* La₅GaBi₂ (No. 55): r2SCAN+rVV10 unit cell volume (Z = 2) 534.7 Å³
* Ti₄N₂O₅ (No. 108): PBEsol unit cell volume (Z = 8) 845.6 Å³
* Hf2N2Te (P-3m1): r2SCAN+rVV10 unit cell volume (Z = 1) 81.00 Å³
* LiZrTa (No. 194): PBE unit cell volume (Z = 2) 109.0 Å³, volume per atom 18.16 Å³